DFT results

## LaY(AsO₄)₂ in I4̄
r2SCAN meta-GGA results
remark: without LO-TO splitting
highest zone-center phonon frequency: 829 cm-1

## LiRh₂Ge in Fm3̄m
r2SCAN meta-GGA results
colour CIELAB (L*): 75
colour CIELAB (a*): 2
colour CIELAB (b*): -2
colour CIELAB (C*): 3

## Ag₃InGa₂Se₆ in I4̄
r²SCAN + spin-orbit coupling results
remark: The undoped crystal's own electrons and holes change the coefficient by 10 μV/K or more up to 10¹⁹ per cm³ at 900 K, and the second set's often at heavier doping and lower temperature too. Those values, of which some even have their sign reversed, hang on the gap, and on giving electrons and holes the same relaxation time. r2SCAN usually makes a gap too narrow. HSE06 gives these bands a gap of 1.21 eV
undoped conductivity over relaxation time (a, 600 K): 0.0049 ×10¹⁸ per Ω m s
undoped conductivity over relaxation time (a, 900 K): 0.088 ×10¹⁸ per Ω m s
undoped conductivity over relaxation time (c, 600 K): 0.0055 ×10¹⁸ per Ω m s
undoped conductivity over relaxation time (c, 900 K): 0.096 ×10¹⁸ per Ω m s

## Cr₄InGeN₂ in P6̄m2
r2SCAN meta-GGA results
electrons per atom (filled shells, Cr 3d): 4.8
band centre from the Fermi level (filled shells, Cr 3d): -2.41 eV
electrons per atom (filled shells, In 5s): 1.1
band centre from the Fermi level (filled shells, In 5s): -6.01 eV
electrons per atom (filled shells, In 5p): 2.2
band centre from the Fermi level (filled shells, In 5p): -3.42 eV